First-principles data

We ran r2SCAN on Au31Mn9 (P4/m, no. 83) and found that its NN Mn–Au separation is 2.83 Å and its minimum Au–Au interatomic distance is 2.86 Å.
We ran r2SCAN on V4EuCs2O12 (P4/mmm, no. 123) and found that its NN V–O separation is 1.65 Å, its NN Eu–O separation is 2.53 Å and its NN Cs–O separation is 3.18 Å.
We ran r2SCAN+rVV10 on RbLaHg2Br8 (P-1) and found that its NN Hg–Br separation is 2.52 Å, its NN La–Br separation is 2.92 Å and its NN Rb–Br separation is 3.45 Å.
When Sr3Ta6Si4O26 (P-62m) is calculated with r2SCAN, the NN Si–O separation is 1.61 Å, the NN Ta–O separation is 1.92 Å and the NN Sr–O separation is 2.74 Å.